Computed values

Task: estimate the MACE-MPA-0 (machine-learned potential) result for tetragonal CsN2 [I4/mmm].
Answer: unit-cell volume 166.2 Å³ and number of formula units Z 2